Computed values

Heusler TiPd2Sn (Fm-3m) was studied in PBEsol+D3(BJ)-ATM, where its unit cell volume (Z = 4) equals 252.5 Å³.

tetragonal AlYSc₂N₄ (P4mm) was studied in DFT-r2SCAN, where its unit cell volume (8 atoms) equals 94.26 Å³.

Within SevenNet-0 (machine-learned potential), trigonal Sn₂CuAg (P3̄m1) is found to have a unit cell volume of 86.46 Å³ and a number of atoms in the cell of 4.

trigonal SnNaP (P3̄m1) was studied in r²SCAN+rVV10, where its unit cell volume equals 151.4 Å³, its number of formula units Z equals 2 and its volume per atom equals 25.23 Å³.

cubic CdPo (cadmium polonide) (F4̄3m) was studied in DFT-PBEsol, where its unit cell volume equals 298.7 Å³, its number of atoms in the cell equals 8 and its volume per atom equals 37.34 Å³.

Within r²SCAN+rVV10, rhombohedral La₃TlRb₄S₈ (R3̄m) is found to have a unit cell volume (hexagonal axes, 48 atoms) of 1417 Å³.

rhombohedral Mn₃Ge (R3̄m) was studied in r²SCAN+rVV10, where its unit cell volume (hexagonal axes) equals 160.2 Å³, its number of formula units Z equals 3 and its volume per atom equals 13.35 Å³.

delafossite silver indium oxide (R3̄m) was studied in DFT (LDA), where its unit cell volume (hexagonal axes, Z = 3) equals 169.6 Å³.

Within PET-OMAD-S (machine-learned potential), tetragonal Cr₂Nb₂CN (P4mm) is found to have a unit cell volume (6 atoms) of 66.85 Å³.

rhombohedral Ti₂WVC₄ (R3̄m) was studied in MACE-MPA-0 (machine-learned potential), where its unit cell volume (hexagonal axes) equals 236.0 Å³ and its number of atoms in the cell equals 24.

hexagonal YCl₃ (yttrium(III) chloride) (P6₃/m) was studied in DFT-PBEsol, where its unit cell volume (Z = 2) equals 184.1 Å³ and its volume per atom equals 23.02 Å³.

Within optB88-vdW, tetragonal FeTe (P4/nmm) is found to have a unit cell volume of 91.76 Å³, a number of formula units Z of 2 and a volume per atom of 22.94 Å³.

trigonal Zr₂HfS₆ (P3̄1m) was studied in r²SCAN+D3(BJ), where its unit cell volume equals 202.7 Å³ and its number of formula units Z equals 1.

tetragonal InScP₂ (P4/mmm) was studied in rVV10, where its unit cell volume (4 atoms) equals 82.78 Å³ and its volume per atom equals 20.70 Å³.

monoclinic GaAgBr₄ (C2) was studied in r²SCAN+D4, where its unit cell volume equals 381.3 Å³ and its number of atoms in the cell equals 12.

orthorhombic ReNa₃O₄ (Imm2) was studied in MACE-MPA-0+D3(BJ) (machine-learned potential), where its unit cell volume equals 255.0 Å³ and its number of formula units Z equals 2.

hexagonal AuYO₂ (P6₃/mmc) was studied in r²SCAN+rVV10, where its unit cell volume equals 130.5 Å³ and its number of formula units Z equals 2.

tetragonal InSnCu₂Au₂ (I4mm) was studied in DFT-r2SCAN, where its unit cell volume equals 214.4 Å³ and its number of formula units Z equals 2.

gamma-trisilicon tetranitride (Fd3̄m) was studied in DFT-r2SCAN, where its unit cell volume equals 462.1 Å³ and its number of atoms in the cell equals 56.

Within AM05, Ca2BiNbO6 (Amm2) is found to have a unit cell volume of 423.4 Å³ and a number of formula units Z of 2.

Within r²SCAN+D4, monoclinic HAsO₃ (arsenenic acid) (C2/c) is found to have a unit cell volume of 374.8 Å³ and a number of formula units Z of 8.

Within DFT-PBE, trigonal TiO₂ (titania) (P3₂21) is found to have a unit cell volume of 180.1 Å³ and a number of formula units Z of 3.

wurtzite zinc(II) selenide (P6₃mc) was studied in SevenNet-l3i5 (machine-learned potential), where its unit cell volume (Z = 2) equals 94.90 Å³.

Ca2Pd2Sn (Immm) was studied in HISS, where its unit cell volume equals 232.0 Å³ and its number of formula units Z equals 2.

Within DFT-PBE, orthorhombic NiZrGe₂ (Pmn2₁) is found to have a unit cell volume (Z = 2) of 132.0 Å³.

rhombohedral OsFrF₆ (R3̄m) was studied in r²SCAN+rVV10, where its unit cell volume (hexagonal axes, 24 atoms) equals 448.6 Å³.

Within GFN1-xTB (tight binding), orthorhombic AlGa₂As₃ (C222₁) is found to have a unit cell volume (Z = 4) of 556.9 Å³.

orthorhombic PbCuNi₂ (Pmmn) was studied in mBEEF, where its unit cell volume (8 atoms) equals 108.9 Å³.

cubic MgMo₃ (Pm3̄n) was studied in r²SCAN+D3(BJ)-ATM+SOC, where its unit cell volume (8 atoms) equals 125.2 Å³.

monoclinic TaInO₂ (P2₁/c) was studied in DFT-r2SCAN, where its unit cell volume equals 1244 Å³, its number of atoms in the cell equals 80 and its volume per atom equals 15.55 Å³.

tetragonal NiBa₂O₄ (I4/mmm) was studied in DFT-r2SCAN, where its unit cell volume (Z = 2) equals 203.7 Å³.

Cd5Sn (R32) was studied in DFT-PBE, where its unit cell volume (hexagonal axes, 18 atoms) equals 427.3 Å³ and its volume per atom equals 23.74 Å³.